DFT results

HfTaC$_{2}$ in R$\bar{3}$m by PET-OMat-S (machine-learned potential) => conventional cell volume (hexagonal axes) 141.7 Å³, number of atoms in the cell 12, volume per atom 11.81 Å³
CoTe in I4/m by PBEsol => conventional cell volume 297.1 Å³, number of formula units Z 8
Na2ZnCl4 in Fd-3m by r²SCAN => conventional cell volume 1307 Å³, number of formula units Z 8, volume per atom 23.34 Å³
MgIrB$_{4}$ in Pbam by r²SCAN => conventional cell volume (Z = 4) 227.5 Å³
MgBr$_{2}$ in P4$_{2}$/mnm by r²SCAN => conventional cell volume (Z = 2) 160.8 Å³, volume per atom 26.80 Å³
SnGe in P-6m2 by LDA => conventional cell volume 110.5 Å³, number of atoms in the cell 4, volume per atom 27.62 Å³
MgHfAl in Pmmn by r²SCAN => conventional cell volume 116.8 Å³, number of atoms in the cell 6
SbIn$_{2}$As$_{3}$ in P$\bar{6}$m2 by PET-OMAD-S (machine-learned potential) => conventional cell volume 140.5 Å³, number of formula units Z 1
KNi2S2 in P-3m1 by r²SCAN => conventional cell volume 87.85 Å³, number of atoms in the cell 5
Tl$_{3}$TaS$_{4}$ in P6$_{3}$ by PBE => conventional cell volume (Z = 2) 624.2 Å³
NaLa₂Sb₂TeSeI in P4/nmm by r²SCAN+rVV10 => conventional cell volume 477.3 Å³, number of atoms in the cell 16
Zr4CN3 in P2/m by PET-MAD-S 1.6 (machine-learned potential) => conventional cell volume (8 atoms) 98.16 Å³
C$_{8}$H$_{12}$S$_{4}$ in P$\bar{1}$ by rVV10 => conventional cell volume (Z = 1) 261.4 Å³
Au$_{2}$SnF$_{8}$ in P$\bar{1}$ by r²SCAN+rVV10 => conventional cell volume 156.6 Å³, number of formula units Z 1, volume per atom 14.24 Å³
KSbS2 in P21/c by PBEsol => conventional cell volume 465.6 Å³, number of formula units Z 4
Zr$_{4}$PdZn in P4/mmm by PET-OMat-S (machine-learned potential) => conventional cell volume 122.5 Å³, number of formula units Z 1
Cs$_{2}$NaP$_{7}$ in Cm by r²SCAN => conventional cell volume 600.6 Å³, number of formula units Z 2
La$_{2}$Ir$_{2}$RuNi in C2/m by SevenNet-l3i5 (machine-learned potential) => conventional cell volume (Z = 2) 224.9 Å³, volume per atom 18.75 Å³
Mn(OH)$_{3}$ in P2$_{1}$2$_{1}$2$_{1}$ by r²SCAN+U+rVV10 => conventional cell volume 211.4 Å³, number of atoms in the cell 28, volume per atom 7.550 Å³
Mg$_{4}$ZnSe$_{5}$ in R3m by HSE06 => conventional cell volume (hexagonal axes) 771.9 Å³, number of atoms in the cell 30
NaCdAs in Pnma by r²SCAN+rVV10 => conventional cell volume (Z = 4) 267.2 Å³, volume per atom 22.27 Å³
ScAl$_{5}$As$_{5}$Se in P1 by PET-OMat-S (machine-learned potential) => conventional cell volume 230.9 Å³, number of formula units Z 1
B4N3P in Pmm2 by PBE+D3(BJ) => conventional cell volume 84.26 Å³, number of atoms in the cell 8
Ga$_{2}$SbBi in I$\bar{4}$2d by r²SCAN-L => conventional cell volume 492.4 Å³, number of atoms in the cell 16
GaCr$_{4}$Se$_{8}$ in F$\bar{4}$3m by PBE => conventional cell volume 1142 Å³, number of atoms in the cell 52, volume per atom 21.96 Å³
Hf$_{2}$AgZn$_{2}$ in P4/mbm by PET-OMat-S (machine-learned potential) => conventional cell volume (Z = 2) 182.0 Å³, volume per atom 18.20 Å³
Mn$_{2}$B in I4/mcm by PET-OMAD-S (machine-learned potential) => conventional cell volume (Z = 4) 101.9 Å³
PbSn2SeS2 in I4/mmm by r²SCAN+rVV10 => conventional cell volume 310.7 Å³, number of formula units Z 2, volume per atom 25.89 Å³
Ge$_{5}$SiAsP$_{5}$ in Cm by r²SCAN+D3(BJ) => conventional cell volume (24 atoms) 514.5 Å³
Ca$_{2}$TiZrO$_{6}$ in P4/mmm by PBEsol => conventional cell volume 125.4 Å³, number of formula units Z 1, volume per atom 12.54 Å³
In2PAs in P3m1 by PBE => conventional cell volume (4 atoms) 112.0 Å³
TiFeRu$_{4}$Al$_{2}$ in I4$_{1}$/amd by r²SCAN => conventional cell volume 429.4 Å³, number of atoms in the cell 32, volume per atom 13.42 Å³